Calculated properties

Task: estimate the r²SCAN with HSE06 band edges result for a Ru monovacancy (VRu) in ruthenium sesquisilicide (Ru2Si3) (Pbcn) (site 4c at 0 0.04 0.25, in the growth that favours it most) (remark: further charges may be stable).
Answer: energy of defect formation with the Fermi level at the gap centre 2.19 eV

Q: What does r²SCAN with HSE06 band edges give for a La dopant on a Ca site (LaCa) in Sr6CaHf(BO3)6 (R-3) (in the growth that favours it most) (remark: further charges may be stable)?
A: The energy of defect formation with the Fermi level at the gap centre is -0.27 eV.

Q: What does r²SCAN with HSE06 band edges give for a C dopant on an In site (CIn) in bixbyite indium oxide (site 24d at 0.28 0 0.25, in the growth that favours it most)?
A: The energy of defect formation with the Fermi level at the gap centre is 1.27 eV.

Task: estimate the r²SCAN+rVV10 with HSE06 band edges result for Se on As's site in SbAs3Se6 (P21/m) (site 2e at 0.36 0.25 0.95, in the growth that favours it most) (remark: further charges may be stable).
Answer: energy of defect formation with the Fermi level at the gap centre 0.80 eV

Task: estimate the r²SCAN+rVV10 with HSE06 band edges result for a S monovacancy (VS) in Bi4SnS7 (P-3m1) (site 2d at 1/3 2/3 0.92, in the growth that favours it most) (remark: further charges may be stable).
Answer: energy of defect formation with the Fermi level at the gap centre -0.03 eV

Task: estimate the r²SCAN with HSE06 band edges result for Ge on the Zn site (GeZn) in stannite copper zinc germanium selenide (in the growth that favours it most) (remark: further charges may be stable).
Answer: energy of defect formation with the Fermi level at the gap centre 0.86 eV

Task: estimate the r²SCAN+rVV10 with HSE06 band edges result for Ga on the Ag site (GaAg) in AgGaSiSe4 (I-4) (in the growth that favours it most) (remark: further charges may be stable).
Answer: energy of defect formation with the Fermi level at the gap centre 1.57 eV

Q: What does r²SCAN with HSE06 band edges give for a Mg dopant on an Al site (MgAl) in Sr6Y2Al4O15 (C2) (site 4c at 0.19 0.05 0.76, in the growth that favours it most)?
A: The energy of defect formation with the Fermi level at the gap centre is 0.19 eV.

Q: What does r²SCAN with HSE06 band edges give for a Mg dopant on a Cu site (MgCu) in α-cuprous aluminum tetrachloride (in the growth that favours it most)?
A: The energy of defect formation with the Fermi level at the gap centre is 2.18 eV.

Task: estimate the r²SCAN with HSE06 band edges result for S on As's site in ZnAs (Pbca) (in the growth that favours it most).
Answer: energy of defect formation with the Fermi level at the gap centre 1.64 eV

Q: What does r²SCAN with HSE06 band edges give for a Si dopant on a Ga site (SiGa) in ordered GaAs0.75P0.25 (P-43m) (in the growth that favours it most)?
A: The energy of defect formation with the Fermi level at the gap centre is 0.41 eV.

Task: estimate the r²SCAN with HSE06 band edges result for a Ca monovacancy (VCa) in Ca2Hf7O16 (R-3) (in the growth that favours it most).
Answer: energy of defect formation with the Fermi level at the gap centre 0.22 eV

Task: estimate the r²SCAN with HSE06 band edges result for La on Sr's site in SrCa4O5 (C2/m) (in the growth that favours it most) (remark: further charges may be stable).
Answer: energy of defect formation with the Fermi level at the gap centre -1.36 eV

Q: What does r²SCAN with HSE06 band edges give for La on Sr's site in Sr4AlNbO8 (P21/c) (site 4e at 0.21 0.22 0.55, in the growth that favours it most) (remark: further charges may be stable)?
A: The energy of defect formation with the Fermi level at the gap centre is -1.47 eV.

Task: estimate the r²SCAN with HSE06 band edges result for a Ce dopant on a Ga site (CeGa) in Ga4TiO8 (C2/m) (site 4i at 0.24 0 0.64, in the growth that favours it most) (remark: further charges may be stable).
Answer: energy of defect formation with the Fermi level at the gap centre 1.07 eV

Q: What does r²SCAN with HSE06 band edges give for Zn vacancy in CaZn3O4 (Cm) (site 2a at 0.24 0 0.89, in the growth that favours it most) (remark: further charges may be stable)?
A: The energy of defect formation with the Fermi level at the gap centre is 3.14 eV.

Task: estimate the r²SCAN with HSE06 band edges result for a Cl dopant on an O site (ClO) in SrNb2O4 (Pbcm) (site 4d at 0.49 0.65 0.25, in the growth that favours it most) (remark: further charges may be stable).
Answer: energy of defect formation with the Fermi level at the gap centre 2.59 eV

Q: What does r²SCAN with HSE06 band edges give for Be on the Si site (BeSi) in chalcopyrite BeSiP2 (in the growth that favours it most) (remark: further charges may be stable)?
A: The energy of defect formation with the Fermi level at the gap centre is 1.15 eV.

Task: estimate the r²SCAN+rVV10 with HSE06 band edges result for a Ni monovacancy (VNi) in Cs2Ni3S4 (P63/mmc) (in the growth that favours it most) (remark: further charges may be stable).
Answer: energy of defect formation with the Fermi level at the gap centre 1.30 eV

Q: What does r²SCAN+rVV10 with HSE06 band edges give for Se on Br's site in Ta3SBr7 (Cm) (site 4b at 0.18 0.25 0.27, in the growth that favours it most)?
A: The energy of defect formation with the Fermi level at the gap centre is 0.35 eV.

Task: estimate the r²SCAN+rVV10 with HSE06 band edges result for a F dopant on a Te site (FTe) in BaY2Te4 (Pnma) (site 4c at 0.37 0.25 0.53, in the growth that favours it most).
Answer: energy of defect formation with the Fermi level at the gap centre 0.77 eV

Task: estimate the r²SCAN+rVV10 with HSE06 band edges result for a Cu monovacancy (VCu) in chalcostibite-type copper antimony diselenide (in the growth that favours it most).
Answer: energy of defect formation with the Fermi level at the gap centre -0.04 eV

Q: What does r²SCAN with HSE06 band edges give for an O dopant on a N site (ON) in ordered Ga0.25Al0.75N (Pmn21) (site 4b at 0.24 0.66 0.38, in the growth that favours it most)?
A: The energy of defect formation with the Fermi level at the gap centre is 0.41 eV.

Q: What does r²SCAN+rVV10 with HSE06 band edges give for a B monovacancy (VB) in boron thiophosphate (BPS4) (I222) (in the growth that favours it most)?
A: The energy of defect formation with the Fermi level at the gap centre is 1.32 eV.

Task: estimate the r²SCAN with HSE06 band edges result for C on O's site in Pb(OH)I (Pnma) (in equilibrium with the phases into which the crystal would decompose).
Answer: energy of defect formation with the Fermi level at the gap centre 5.21 eV

Task: estimate the r²SCAN with HSE06 band edges result for a Zr dopant on an Er site (ZrEr) in NaErO2 (C2/c) (site 4e at 0 0.31 0.25, in the growth that favours it most) (remark: further charges may be stable).
Answer: energy of defect formation with the Fermi level at the gap centre -0.92 eV

Q: What does r²SCAN with HSE06 band edges give for Cu on Sb's site in Cu3SbS4 (Pmn21) (in the growth that favours it most) (remark: Its formation energy is below zero at every Fermi level, so either the crystal takes up this defect in bulk, or a competing phase that would limit it isn't listed)?
A: The energy of defect formation with the Fermi level at the gap centre is -0.11 eV.

Q: What does r²SCAN with HSE06 band edges give for a Zn monovacancy (VZn) in Zn3GaAlSe6 (R3) (in the growth that favours it most)?
A: The energy of defect formation with the Fermi level at the gap centre is 0.81 eV.

Q: What does r²SCAN with HSE06 band edges give for Al on Si's site in Ba3SiO5 (I4/mcm) (in the growth that favours it most) (remark: further charges may be stable)?
A: The energy of defect formation with the Fermi level at the gap centre is -1.53 eV.

Task: estimate the r²SCAN+rVV10 with HSE06 band edges result for H in an interstitial position (H_i) in ordered GeSe0.5S0.5 (Pmc21) (in the growth that favours it most) (remark: further charges may be stable).
Answer: energy of defect formation with the Fermi level at the gap centre 1.61 eV

Q: What does r²SCAN with HSE06 band edges give for an Al dopant on a Si site (AlSi) in CaGeSiO5 (C2/c) (in the growth that favours it most) (remark: further charges may be stable)?
A: The energy of defect formation with the Fermi level at the gap centre is 0.61 eV.

Q: What does r²SCAN+rVV10 with HSE06 band edges give for an O monovacancy (VO) in C8H6Cl2O4 (Pnma) (site 8d at 0.1 0.1 0.12, in equilibrium with the phases into which the crystal would decompose) (remark: Its formation energy is below zero at every Fermi level, so either the crystal takes up this defect in bulk, or a competing phase that would limit it isn't listed)?
A: The energy of defect formation with the Fermi level at the gap centre is -0.79 eV.